Calculated properties

compound; symmetry; system; method; remark; result; measured
4H-SiC; P63mc; F_C-V_C pair; DFT-HSE06; -; "trap level Et − Ev (+3/+2) 0.96 eV; trap depth Ec − Et (+3/+2) 2.18 eV; trap level Et − Ev (+2/+1) 1.24 eV; trap depth Ec − Et (+2/+1) 1.90 eV; trap level Et − Ev (+1/0) 2.13 eV; donor ionization energy (+1/0) 1.01 eV"; -
shandite-type Co3InSnS2; -; Cl_S; r²SCAN with HSE06 band edges; -; "trap level Et − Ev (+1/0) 0.71 eV; donor ionization energy (+1/0) 0.01 eV"; -
molybdenite (MoS2); P63/mmc; C_S-Se_S pair; DFT-r2SCAN; C_S–Se_S(-1) has its parts in two layers; acceptor ionization energy (0/−1) 0.47 eV; -
BaLa2In2O7; P42/mnm; In_La; r²SCAN with HSE06 band edges; -; "trap level Et − Ev (0/−2) 3.29 eV; trap depth Ec − Et (0/−2) 0.80 eV"; -
YAl3N4; Cm; Al_Y; DD-RSH-CAM; -; "trap level Et − Ev (+2/+1) 0.46 eV; trap depth Ec − Et (+2/+1) 3.83 eV; trap level Et − Ev (+1/0) 0.80 eV; donor ionization energy (+1/0) 3.50 eV"; -
SrLu2O4; Pnma; Lu_i; DD-RSH-CAM; -; "trap level Et − Ev (+3/+1) 5.53 eV; trap depth Ec − Et (+3/+1) 1.25 eV; trap level Et − Ev (+1/0) 5.71 eV; donor ionization energy (+1/0) 1.07 eV"; -
zinc-blende CdSe; F-43m; As on Se's site; DFT-HSE06; -; "trap level Et − Ev (+1/0) 0.03 eV; donor ionization energy (+1/0) 1.50 eV; acceptor ionization energy (0/−1) 0.74 eV; trap depth Ec − Et (0/−1) 0.78 eV"; CdSe (P63mc): defect level above the valence band = 750 meV, or 0.75 eV (for As, acceptor)
Ag3SbSe4; Pmn21; V_Ag, on the 4b lattice site at 0.2, 0.28, 0.37; DFT-HSE06; -; "acceptor ionization energy (0/−1) 0.05 eV; trap depth Ec − Et (0/−1) 0.83 eV"; -
α-quartz GeO2; P3121; Hf on Ge's site; PBE0; -; trap level Et − Ev (+1/0) 0.59 eV; -
amorphous TiO2; -; Bi on Ti's site, mean over sites; DFT-HSE06; "this method failed its lab check; a learned potential made the glass; the carrier often lies away from the defect"; "trap level Et − Ev (−1/−2) 3.63 eV; trap depth Ec − Et (−1/−2) 0.61 eV"; -
Ca2TiO4; Pnma; Ti_i; DD-RSH-CAM; further charges may be stable; "trap level Et − Ev (+4/+3) 2.88 eV; trap depth Ec − Et (+4/+3) 4.77 eV; trap level Et − Ev (+3/+2) 4.78 eV; trap depth Ec − Et (+3/+2) 2.87 eV; trap level Et − Ev (+2/+1) 5.79 eV; trap depth Ec − Et (+2/+1) 1.86 eV"; -
baddeleyite-type HfO2; -; V_O; DFT-HSE06; -; "trap level Et − Ev (−1/−2) 5.64 eV; trap depth Ec − Et (−1/−2) 0.05 eV"; -
YAgTe2; P-421m; Sb_Te; r²SCAN+rVV10 with HSE06 band edges; -; "acceptor ionization energy (0/−1) 0.02 eV; trap depth Ec − Et (0/−1) 1.43 eV"; -
double perovskite Sr2InNbO6; P21/c; Sn_In; r²SCAN with HSE06 band edges; -; "trap level Et − Ev (+1/0) 4.47 eV; donor ionization energy (+1/0) 0.81 eV"; -
Zn2WO4; C2/c; V_Zn; r²SCAN with HSE06 band edges; -; "acceptor ionization energy (0/−1) 0.95 eV; trap depth Ec − Et (0/−1) 0.92 eV; trap level Et − Ev (−1/−2) 1.05 eV; trap depth Ec − Et (−1/−2) 0.82 eV"; -
BN; F-43m; Be_B-V_N pair; PBE0; -; "trap level Et − Ev (+2/+1) 1.40 eV; trap level Et − Ev (+1/0) 1.56 eV; acceptor ionization energy (0/−1) 5.57 eV"; -
NaSi; C2/c; Ga_Si, 8f site at (0.06, 0.2, 0.69); DD-RSH-CAM; -; "trap level Et − Ev (+1/0) 0.44 eV; donor ionization energy (+1/0) 1.40 eV; acceptor ionization energy (0/−1) 0.80 eV; trap depth Ec − Et (0/−1) 1.04 eV"; -
Ge3O4; P42/mbc; F_O, Wyckoff position 8g (0.33, 0.83, 0.25); DFT-HSE06; -; "trap level Et − Ev (+1/−1) 2.07 eV; trap depth Ec − Et (+1/−1) 1.11 eV"; -
PbSb2O6-type CaSb2O6; P-31m; interstitial H; DD-RSH-CAM; further charges may be stable; "trap level Et − Ev (+1/0) 6.24 eV; donor ionization energy (+1/0) 0.46 eV; acceptor ionization energy (0/−1) 6.53 eV"; -
Zn4P6N12S; I-43m; O on N's site; r²SCAN with HSE06 band edges; -; "trap level Et − Ev (+1/−1) 4.07 eV; trap depth Ec − Et (+1/−1) 1.75 eV"; -
ZnO; -; Zr_Zn; DFT-HSE06; further charges may be stable; "trap level Et − Ev (+2/+1) 2.40 eV; trap depth Ec − Et (+2/+1) 0.13 eV; donor ionization energy (+1/0) 0.03 eV"; -
LaSeF; P63/mmc; Se_i; r²SCAN with HSE06 band edges; further charges may be stable; "trap level Et − Ev (+2/0) 0.58 eV; trap depth Ec − Et (+2/0) 2.04 eV"; -
Be2Sn2As3P; C2; Sb on Sn's site; DFT-HSE06; -; "trap level Et − Ev (+1/0) 1.09 eV; donor ionization energy (+1/0) 0.27 eV"; -
WS2; P-6m2; Ta on W's site, site 1a at 0 0 0; r²SCAN+rVV10 with HSE06 band edges; further charges may be stable; "acceptor ionization energy (0/−1) 0.12 eV; trap depth Ec − Et (0/−1) 1.56 eV"; -